Simulation summary

formula  space group  system  theory  remark  result
clinobarylite (BaBe2Si2O7)  -  O self-interstitial  r2SCAN with HSE06 band edges  -  PL band width W(300 K) for electron capture by the -1 state 1.08 eV
Zn3SeS2  Cc  S antisite on the Zn site, Wyck. 4a, frac. coords. 0.02 0.41 0.01  r2SCAN with HSE06 band edges  -  PL band width W(300 K) for hole capture by the -1 state 0.52 eV
LuBi(BO3)2  R-3  O-site N  r2SCAN with HSE06 band edges  further charges may be stable  PL band width W(300 K) for electron capture by the 0 state 0.72 eV
lithiowodginite (LiTa3O8)  -  Li-site Ce  r2SCAN with HSE06 band edges  further charges may be stable  PL band width W(300 K) for hole capture by the +2 state 0.62 eV
magnesium ditantalate  Pbcn  O-site F, 8d site (0.08, 0.12, 0.59)  r2SCAN with HSE06 band edges  -  PL band width W(300 K) for hole capture by the 0 state 0.71 eV
beta-gallia  C2/m  O self-interstitial  DD-RSH-CAM  -  PL band width W(300 K) for electron capture by the +1 state 0.99 eV
Li8TaNb7O24  R3  O-site F, site 9b, x/a = 0.02, y/b = 0.67, z/c = 0.22  r2SCAN with HSE06 band edges  further charges may be stable  PL band width W(300 K) for hole capture by the 0 state 0.63 eV
disodium tetrasulfide  I-42d  H interstitial  r2SCAN with HSE06 band edges  -  PL band width W(300 K) for electron capture by the 0 state 0.39 eV
TmMoO4F  C2/m  Tm-site Mg  r2SCAN with HSE06 band edges  further charges may be stable  PL band width W(300 K) for electron capture by the 0 state 0.93 eV
barium hexafluorostannate  R-3  Sn antisite on the Ba site  r2SCAN with HSE06 band edges  further charges may be stable  PL band width W(300 K) for electron capture by the +2 state 0.94 eV
ZnP2S6  C2/c  Li on Zn's site  r2SCAN with HSE06 band edges  further charges may be stable  PL band width W(300 K) for electron capture by the 0 state 0.48 eV
ordered Ga0.25Al1.75O3  R-3  Ga-site Mg  HSE06 hybrid DFT  further charges may be stable  PL band width W(300 K) for electron capture by the 0 state 0.80 eV
brannerite-type zinc metavanadate  -  Zn-site Ni  HSE06 hybrid DFT  -  PL band width W(300 K) for hole capture by the -1 state 0.67 eV
Ba5Re3O15Cl  P63cm  Cl self-interstitial  r2SCAN with HSE06 band edges  -  PL band width W(300 K) for electron capture by the 0 state 0.58 eV
zinc telluride  F-43m  Cr interstitial  DD-RSH-CAM  -  PL band width W(300 K) for electron capture by the +2 state 0.27 eV
AuAsO4  C2/c  O-site S, 8f site at (0.02, 0.23, 0.07)  r2SCAN with HSE06 band edges  -  PL band width W(300 K) for electron capture by the +1 state 0.38 eV
Cu2MoSe4  P-42m  Se vacancy defect  r2SCAN+rVV10 with HSE06 band edges  -  PL band width W(300 K) for electron capture by the +1 state 0.29 eV
CsErZnSe3  Cmcm  Se-site F, 8f site at (0, 0.38, 0.56)  r2SCAN+rVV10 with HSE06 band edges  -  PL band width W(300 K) for hole capture by the -1 state 0.51 eV
scheelite calcium tungsten oxide  -  O vacancy defect  r2SCAN with HSE06 band edges  further charges may be stable  PL band width W(300 K) for electron capture by the +2 state 0.74 eV
4H-carborundum  P63mc  C-site K, Wyckoff site 2b, x = 1/3, y = 2/3, z = 0.44  r2SCAN with HSE06 band edges  further charges may be stable  PL band width W(300 K) for hole capture by the +1 state 0.32 eV
Ba4TiSb4  P42/nmc  Cr on Ti's site  r2SCAN+rVV10 with HSE06 band edges  further charges may be stable  PL band width W(300 K) for hole capture by the -1 state 0.24 eV
YAG (yttrium aluminum garnet)  -  Al-site Mo, Wyck. 16a, frac. coords. 0 0 0  r2SCAN with HSE06 band edges  further charges may be stable  PL band width W(300 K) for electron capture by the +2 state 0.71 eV
K2ZrGe2O7  C2/c  O-site N, 4e site (0, 0.14, 0.25)  r2SCAN with HSE06 band edges  further charges may be stable  PL band width W(300 K) for electron capture by the 0 state 0.72 eV
Al7BN8  Cm  As interstitial  r2SCAN with HSE06 band edges  -  PL band width W(300 K) for hole capture by the 0 state 0.69 eV